tetragonal Ga4GeAs2Te (I-42m)
functional: perturbation theory (r2SCAN)
AMSET input high-frequency relative permittivity: 12.8

rhombohedral CdSb2Br2 (R-3m), temperature: 900, bands: hse06, carriers: electrons, doping: 19
functional: perturbation theory (r2SCAN)
AMSET input high-frequency relative permittivity: 7.0

alpha-Zn2V2O7
functional: perturbation theory (r2SCAN)
AMSET input high-frequency relative permittivity: 4.1

2H-SnS2
functional: perturbation theory (r2SCAN)
AMSET input high-frequency relative permittivity: 6.7